Simulation summary

Q: What does r2SCAN+rVV10 with HSE06 band edges give for monoclinic TaON(100) with a eulytite-type Bi₄Ge₃O₁₂(100) overlayer?
A: The hole barrier from Bi₄Ge₃O₁₂ into TaON is -0.550 eV.

Task: estimate the SevenNet-0 (machine-learned potential) result for Co₂SiGe (space group P2₁) (at the lattice parameters of Ru₂SiGe).
Answer: G_VRH 22.95 GPa, polycrystalline Young's modulus (Hill) 62.83 GPa, Poisson's ratio (Hill) 0.369, longitudinal sound speed in the polycrystalline material 4.135 km s⁻¹, aggregate shear-wave velocity V_S 1.886 km s⁻¹ and elastic Debye temperature θ_D 262.2 K

Q: What does PET-OMat-S (machine-learned potential) give for ScNbCo₄ (space group F4̄3m) (+2% (110) biaxial strain, out-of-plane dimension fixed)?
A: The elastic strain energy is 12.07 meV atom⁻¹ and the avg. in-plane stress (+ = tension) is 7.125 GPa.

Task: estimate the PBEsol+DMFT result for Hf2FeAl (space group P4/mmm).
Answer: largest local d moment surviving at long times in the paramagnet 0.892 μ_B, largest instantaneous d-shell magnetic moment 1.859 μ_B and quasiparticle mass enhancement 2.047

Q: What does r2SCAN give for Sc₂Sb (space group I4/mmm)?
A: The elastic constant C11 is 101 GPa, the elastic constant C12 is 42.8 GPa, the elastic constant C13 is 55.7 GPa, the elastic constant C33 is 150 GPa, the elastic constant C44 is 34.2 GPa and the elastic constant C66 is 57.3 GPa.

Q: What does MACE-MPA-0 (machine-learned potential) give for AgBO2 (space group I-42d)?
A: The elastic stiffness constant C44 is 83.67 GPa, the Poisson's ratio (Hill) is 0.314, the longitudinal sound speed in the polycrystalline material is 6.510 km s⁻¹, the aggregate shear-wave velocity V_S is 3.391 km s⁻¹ and the elastic Debye temperature θ_D is 532.7 K.

Q: What does r2SCAN give for weberite-type Cd₂Sb₂O₇?
A: The Sb–O nearest-neighbor distance is 1.95 Å and the Cd–O nearest-neighbor distance is 2.18 Å.

Task: estimate the PBEsol result for CaRuCoSi₂ (space group I4̄m2).
Answer: min. optical phonon freq. at Γ (imag. as negative) 189.3 cm^-1, 300 K lattice-scattering resistivity in the basal plane 26.23 uOhm cm, phonon-limited resistivity along the c axis at 300 K 17.24 uOhm cm, λ_ep 0.312 and electron mean free path at 300 K 6.395 nm

Q: What does HSE06 give for a (100)-oriented Pt₇AlGe₂ surface (space group I4/mmm) (6.0 Å thick)?
A: The density of states within about 0.2 eV of the Fermi energy is 0.250 states/eV per atom.

Task: estimate the r2SCAN result for a (100)-oriented ThNCl surface (space group P4/nmm) (12.1 Å thick).
Answer: conduction band minimum below the vacuum level 1.77 eV

Q: What does r2SCAN give for Cu₄AuAl (space group C2/m)?
A: The elastic constant C44 is 84.7 GPa, the elastic constant C55 is 43.0 GPa, the elastic constant C66 is 78.2 GPa, the elastic constant C15 is 21.5 GPa, the elastic constant C25 is 0.4 GPa and the elastic constant C35 is -24.2 GPa.

Q: What does r2SCAN+rVV10 give for Mn₂TeS₆ (space group C2/m) (temperature: 300 K)?
A: The Λ_median of heat-carrying phonons is 55 nm, the median group velocity of heat-carrying phonons is 3.2 km s⁻¹ and the median lifetime of heat-carrying phonons is 16 ps.

Q: What does r2SCAN+rVV10 give for SmYS2I2 (space group Pmm2)?
A: The hole mass parallel to the c-axis is 0.74 m₀, the m_h* (∥ a) is 1.2 m₀ and the m_h* (∥ b) is 1.8 m₀.

Task: estimate the r2SCAN+rVV10 result for Cs₄ZnSe₃ (space group P2₁3).
Answer: volume 38.9 Å^3/atom

Q: What does r2SCAN+rVV10 give for Ag₂MnSnSe₄ (space group Pmn2₁)?
A: The rms vibrational amplitude of Ag in the a direction at 298 K is 0.234 Å, the u_rms(Ag) along b at 298 K is 0.208 Å, the root mean square atomic displacement (Ag, ∥ c, 298 K) is 0.190 Å, the rms vibrational amplitude of Mn in the a direction at 298 K is 0.145 Å, the u_rms(Mn) along b at 298 K is 0.162 Å and the root mean square atomic displacement (Mn, ∥ c, 298 K) is 0.152 Å.

Q: What does HSE12 give for Ir₇Ga (space group Fm3̄m)?
A: The volume is 13.9 Å^3/atom.

Q: What does r2SCAN give for Ba₂Pd₃ZnGa₄ (space group P4̄m2)?
A: The Drude plasma frequency is 4.22 eV, the Fermi-surface rms average of v_F is 5.30 ×10⁵ m/s, the ρ_0λ product is 15.3 ×10⁻¹⁶ Ω m², the ω_p,min is 2.95 eV, the maximum plasma frequency is 4.73 eV and the figure of merit ρλ along the optimal transport axis is 12.0 ×10⁻¹⁶ Ω m².

Q: What does r2SCAN give for SrHfN2 (space group P4/nmm) (at 300 K)?
A: The cubic anharmonic force as a percentage of the harmonic force at classical thermal displacements is 13, the percentage contribution of four-phonon processes to the scattering of heat-carrying phonons is 16 and the Wigner coherence term as a percentage of total κ_L is 3.

Task: estimate the r2SCAN+D3(BJ)+SOC result for Sc₂Au₂C (space group R3̄m).
Answer: calculated band-gap energy 0.00 eV

Task: estimate the r2SCAN+rVV10 result for the Sr-terminated SrHfO₃(101)–CoAl(110) interface (remark: this method failed a lab check: a work of adhesion's change between two substrates).
Answer: work of separation 1.42 J m-2, work of adhesion (lesser of the work of separation and twice the metal surface energy) 1.42 J m-2 and Young's contact angle 118 degrees

Task: estimate the HSE06 + spin-orbit coupling result for CaP (space group P6̄2m).
Answer: intrinsic σ/τ at 600 K 0.00051 ×10¹⁸ per Ω m s and intrinsic σ/τ at 900 K 0.024 ×10¹⁸ per Ω m s

Q: What does DD-RSH-CAM with spin-orbit coupling give for Hf₃Ni₃Sb₄ (space group I4̄3d)?
A: The calculated band-gap energy is 0.43 eV.

Task: estimate the vdW-DF-cx result for VFe₄Pd (space group F4̄3m) (remark: doubtful).
Answer: density of states within about 0.2 eV of the Fermi energy 1.042 states/eV per atom, spin polarisation in the vicinity of the Fermi level -16.08 % and largest local magnetic moment (spin contribution) 2.026 μ_B

Task: estimate the r2SCAN result for SnP₄O₁₁ (space group Cmce).
Answer: m_e* (DOS) 0.84 m₀, effective density of states for electrons at T = 300 K 1.9e+19 cm^-3, energy difference between the first and second conduction bands 0.28 eV, hole effective mass 7.0 m₀, density of states effective mass of holes 6.4 m₀ and valence band effective density of states N_v at 300 K 4.1e+20 cm^-3